Simulation summary

Ca₂ZnSi (P2₁/m, No. 11); DFT (r2SCAN); mean net atomic charge of Ca from Bader analysis: 1.34 e; mean net atomic charge of Zn from Bader analysis: -0.90 e; mean net atomic charge of Si from Bader analysis: -1.79 e
R3m InGaZnO4(11-20) on P212121 Ag2GeO3(010); r2SCAN+rVV10; ideal work of separation: 1.46 J/m^2; shortest interatomic distance across the interface: 1.77 angstrom; interface dipole potential: 0.05 eV
HfPbGe2O8 (Cmmm), on the lattice of HfSnGe2O8; hybrid DFT (HSE06); calculated minimum direct energy gap: 2.975 eV
amorphous P₀.₀₅Te₀.₆Se₀.₃₅; r2SCAN with HSE06's shift (remark: a learned potential made the glass; this method failed a lab check: Tauc gap, between like materials); calculated optical band gap (Tauc): 0.629 eV
MnRuO₄ (I4₁md, No. 109); r2SCAN+U; energy above the convex hull of competing phases: 7 meV/atom
NdBiBr (P4/nmm); r2SCAN+rVV10; max. eigenvalue of the ωp tensor: 4.86 eV; range of the plasma energy ħω_p over all directions (highest minus lowest): 3.76 eV
CuSO₄·3H₂O (Cc, No. 9); DFT (r2SCAN); magnetic polarization J: 0.088 T
CoBiTe (Pmn2₁, No. 31); DFT (r2SCAN); lattice constant a: 3.912 angstrom; unit cell dimension b: 5.382 angstrom; unit-cell edge length c: 6.350 angstrom; mass density: 9.826 g/cc; average nearest-neighbor distance: 2.566 angstrom
SrYAgS₃ (C2/m, No. 12); r2SCAN+SOC; undoped Seebeck coefficient α at 600 K (scattering rate ∝ DOS): -695 μV K⁻¹; undoped Seebeck coefficient α at 900 K (scattering rate ∝ DOS): -472 μV K⁻¹
double perovskite Ca₃WO₆; Boltzmann equation in the hybrid HSE06; coherence (tunnelling) conductivity normalised to total κL at 300 K (HSE06 + BTE): 28.12 %; ratio of maximum to minimum directional lattice thermal conductivity at 300 K from the Boltzmann transport equation with HSE06: 1.11; lattice thermal conductivity along the least conductive direction at 300 K (BTE, HSE06): 2.20 W/(m·K); average frequency-normalised phonon broadening at 300 K at the HSE06 level: 4.8 %; directionally averaged HSE06 κL at 300 K: 2.34 W/(m·K)
EuPd₃B (Pm3̄m, No. 221); DFT (r2SCAN); ε2 at 3 eV excluding the intraband (Drude) term: 7.8; ε2 at 5 eV excluding the intraband (Drude) term: 5.7
rhombohedral PdCoO₂(011̄2)/cubic scandium arsenide (100) interface; r2SCAN+rVV10; ideal work of separation: 1.32 J/m^2; shortest interatomic distance across the interface: 1.96 angstrom; contact potential difference Φ(PdCoO₂) − Φ(ScAs): 0.660 eV